According to r2SCAN+D3(BJ), a nanosheet of monoclinic ScTaS4 (P2/m) (3 layers thick) has a surface electron affinity (EA) of 6.00 eV.
At the SevenNet-0 (machine-learned potential) level, cubic Ti2Ru6B (Fm-3m) shows a B0 of 237 GPa.
At the r2SCAN level, orthorhombic lanthanum orthotellurate (La2TeO6) (P212121) (600 K) shows a phonon frequency below which 50% of the heat is carried for a grain size of 100 nm of 47 cm-1 and a phonon frequency below which 90% of the heat is carried for a grain size of 100 nm of 145 cm-1.
At the Meep, on r2SCAN+U level, Nb7V2O10 (P4/mmm) shows a wire-grid polarizer extinction ratio at 365 nm of 21.6 dB and a wire grid polarizer transmission (365 nm) of 65 %.
According to r2SCAN+rVV10, R-3c Al2O3(0001) on R-3c IrF3(0001) has an ideal work of separation of 2.67 J m⁻², a minimum interfacial distance of 1.84 angstrom and a potential step due to the interface dipole of -0.96 eV.
At the r2SCAN level, tetragonal MgRuGa (I4mm) shows a formation enthalpy of -0.27 eV per atom.
At the r2SCAN+U+rVV10 level, monoclinic CaMnI4 (C2/m) shows a magnitude of ms(Mn) with SOC of 4.65 Bohr magnetons.
As measured, Co3O4 (Fd-3m) has a = 8.084 Å (spinel). At the revPBE+D3 level, cubic tricobalt tetraoxide (Co3O4) (Fd-3m) (remark: D3 may have made this false) shows a unit cell dimension a of 8.067 angstrom.
According to r2SCAN, monoclinic Rb2InGe4As7 (Cm) has a ρ of 4.54 g cm⁻³, a formation energy ΔEcp relative to the most competing phases of 37 meV atom⁻¹, an atomisation energy per atom of 3.09 eV per atom and a density of states at the Fermi level of 0.08 per eV per atom.
According to r2SCAN+rVV10, P-62m Pt2Ge(10-10) on Fm-3m BaO(100) (remark: this method failed a lab check: work of separation) has an ideal work of separation of 1.15 J m⁻².
According to PET-OMAD-S (machine-learned potential), orthorhombic ScInN2 (Pmmm) has a B0 of 183 GPa.
At the r2SCAN level, tetragonal Sr3Sc2O5S (P4/mmm) (+0.75% equibiaxial strain in (001)) shows a unit cell dimension a of 4.099 angstrom, a unit cell dimension c of 10.72 angstrom, a ρ of 4.283 g cm⁻³, a ⟨dNN⟩ of 2.316 angstrom, a d_min(S–first shell) of 3.343 angstrom and a largest S–ligand distance in the first coordination shell of 4.099 angstrom.
According to HSE06, tetragonal K2CuNiF6 (P4/mmm) has a calculated minimum direct band gap of 3.08 eV.
At the r2SCAN level, tetragonal Sc2CuAg3 (P4mm) shows a Re εr at 633 nm wavelength of 4.6 and an imaginary part of the dielectric constant at a wavelength of 633 nm of 18.
At the r2SCAN level, monoclinic CdHg3Ge2Si2P8 (C2) (lattice fixed to that of CdHg3Sn2Si2P8) shows a ⟨dNN⟩ of 2.354 angstrom and a mean distance between the germanium site and the 4 closest atoms of 2.471 angstrom.
According to r2SCAN+U, tetragonal NaBiMoReO8 (I-4) has an in-plane electron effective mass m*ab of 3.9 m0 and an electron effective mass along c of 7.5 m0.